Calculated properties

We ran r2SCAN meta-GGA on Cu2MnCr3Se8 (R-3m, #166) and found that its principal EFG component V_zz at the Cu site is 0.16 ×10²¹ V/m², its η_Q(Cu) is 0.00, its unsigned quadrupole coupling constant (QCC) of Cu is 0.834 MHz, its max. NQR freq. (Cu) is 0.417 MHz, its principal EFG component V_zz at the Mn site is -0.45 ×10²¹ V/m² and its η_Q(Mn) is 0.00.